RhAuCu2Zn4 [Pmmm]
functional: DFT-PBE
unit cell volume: 112.9 Å³
number of formula units Z: 1

NiHf3S6 [R3]
functional: DFT-r2SCAN
cell volume V (hexagonal axes): 599.1 Å³
number of formula units Z: 3

Pb2TiO4 [P42/mbc]
functional: DFT-r2SCAN
unit cell volume (28 atoms): 455.6 Å³

Co6Zn3Si2Ge [Cmmm]
functional: DFT (LDA)
unit cell volume: 257.7 Å³
number of formula units Z: 2
volume per atom: 10.74 Å³